First-principles data

cubic aluminum (space group Fm3̄m, No. 225) was studied in TPSS, where its unit-cell volume (4 atoms) equals 64.54 Å³. rhombohedral In₂PAs (space group R3m, No. 160) was studied in PBEsol+D3, where its unit-cell volume (hexagonal axes) equals 643.4 Å³ and its number of formula units Z equals 6. Within PET-OMAD-S (machine-learned potential), orthorhombic Ta₃MoSiP₃ (space group Amm2, No. 38) is found to have a unit-cell volume of 244.6 Å³, a number of formula units Z of 2 and a volume per atom of 15.29 Å³. Within r2SCAN meta-GGA, rock-salt lead(II) selenide is found to have a unit-cell volume (8 atoms) of 235.8 Å³. tetragonal CdSnO₂ (space group P4mm, No. 99) was studied in PBE+D3(BJ), where its unit-cell volume equals 68.12 Å³ and its number of atoms in the cell equals 4. FeCo2Ni (space group P4/mmm) was studied in DFT (PBEsol), where its unit-cell volume equals 42.74 Å³ and its number of atoms in the cell equals 4. Within WC, stishovite (SiO2) (space group P42/mnm) is found to have a unit-cell volume of 47.46 Å³ and a number of formula units Z of 2. Within PBE+U, trigonal ferrous bromide (space group P3̄m1, No. 164) is found to have a unit-cell volume (Z = 1) of 92.10 Å³. LiTbO2 (space group Pnma) was studied in r2SCAN meta-GGA, where its unit-cell volume (Z = 4) equals 201.1 Å³. Within DFT (PBE), monoclinic InAl₂GaO₆ (space group Cm, No. 8) is found to have a unit-cell volume of 226.1 Å³ and a number of formula units Z of 2. rhombohedral Sc₃Ni₈Ge (space group R3m, No. 160) was studied in r2SCAN meta-GGA, where its unit-cell volume (hexagonal axes) equals 470.2 Å³, its number of atoms in the cell equals 36 and its volume per atom equals 13.06 Å³. trigonal Mg₂Cd₂S₃Se (space group P3m1, No. 156) was studied in WC, where its unit-cell volume equals 195.4 Å³ and its number of formula units Z equals 1. Within SevenNet-0 (machine-learned potential), TiNbCN (space group R3m) is found to have a unit-cell volume (hexagonal axes, 12 atoms) of 126.9 Å³. monoclinic Na₅CuO₄ (space group C2/m, No. 12) was studied in r2SCAN+D3(BJ), where its unit-cell volume equals 268.7 Å³ and its number of atoms in the cell equals 20. Within rev-vdW-DF2, InB5N3P3 (space group P-6m2) is found to have a unit-cell volume of 169.5 Å³ and a number of formula units Z of 1. Within MS2, TiIrSi2 (space group Pmc21) is found to have a unit-cell volume (8 atoms) of 111.8 Å³. Within r2SCAN meta-GGA, URuSi (space group Pnma) is found to have a unit-cell volume (Z = 4) of 214.1 Å³. Within DFT (PBEsol), orthorhombic Rb₂AgTaS₄ (space group Fddd, No. 70) is found to have a unit-cell volume (64 atoms) of 1851 Å³ and a volume per atom of 28.93 Å³. Within PET-OMAD-S (machine-learned potential), Cu6Ir3Pt (space group P-6m2) is found to have a unit-cell volume (Z = 1) of 128.5 Å³. Within r2SCAN+rVV10, trigonal Sr₇Mg₂Sb₂Te₆ (space group P3̄m1, No. 164) is found to have a unit-cell volume (17 atoms) of 601.1 Å³. monoclinic titanium dichloride (space group C2/m, No. 12) was studied in rev-vdW-DF2, where its unit-cell volume (Z = 4) equals 234.9 Å³. Within r2SCAN+D3(BJ), TlGaPAs (space group Pmm2) is found to have a unit-cell volume (Z = 1) of 98.77 Å³ and a volume per atom of 24.69 Å³. monoclinic PbAc₂Br₈ (space group C2/m, No. 12) was studied in r2SCAN+rVV10, where its unit-cell volume equals 750.6 Å³ and its number of formula units Z equals 2. Co3Pd3In2Sb2 (space group Pmm2) was studied in DFT (PBEsol), where its unit-cell volume equals 168.2 Å³, its number of formula units Z equals 1 and its volume per atom equals 16.82 Å³.